First-principles data

Calculations on K2PbBi2 (Ibam) with PET-MAD-S 1.6 (machine-learned potential) yield a unit-cell volume (Z = 4) of 897.1 Å³.

Calculations on α-molybdenum diboride with r2SCAN yield a unit-cell volume (Z = 1) of 26.20 Å³.

With PBEsol, we obtain for TiCo2Cu (P4/mmm) a unit-cell volume (4 atoms) of 45.38 Å³.

With MACE-MPA-0 (machine-learned potential), we obtain for ScY2AlO6 (R3) a unit-cell volume (hexagonal axes, Z = 3) of 372.4 Å³ and a volume per atom of 12.41 Å³.